Computed values

1. ZrTaPt2Zn2 (space group Pmmn, No. 59): r2SCAN net spin moment 0.00 μB per atom
2. Ti6NbMn2 (space group C2/m, No. 12): r2SCAN net spin moment 0.00 μB per atom
3. MgIn2Ga (space group Cmce, No. 64): r2SCAN net spin moment 0.00 μB per atom
4. CsVWO6 (space group Cc, No. 9): r2SCAN net spin moment 0.00 μB per atom